First-principles data

HgAgNb2Ti4 (Pmmm) was studied in r²SCAN+rVV10, where its cell volume V (8 atoms) equals 138.0 Å³.
Within HSE06, ordered SrScIn0.5Ga0.5 (Imma) is found to have a cell volume V (24 atoms) of 740.6 Å³.
Within r2SCAN, nickel monophosphide (Cmcm) is found to have a cell volume V of 98.34 Å³ and a number of formula units Z of 4.
Ni2Gd3 (C2/m) was studied in r2SCAN, where its cell volume V equals 461.0 Å³ and its number of formula units Z equals 4.
Pb2In8Zn (P4/mmm) was studied in r2SCAN, where its cell volume V (11 atoms) equals 294.8 Å³ and its volume per atom equals 26.80 Å³.
Within PBEsol, AuBaO2 (C2/m) is found to have a cell volume V (16 atoms) of 281.4 Å³.
Within HSE06+D3, CdHg2SeS2 (Cmc21) is found to have a cell volume V of 619.7 Å³, a number of formula units Z of 4 and a volume per atom of 25.82 Å³.
rocksalt vanadium monoxide (Fm-3m) was studied in PBE, where its cell volume V (8 atoms) equals 76.24 Å³ and its volume per atom equals 9.530 Å³.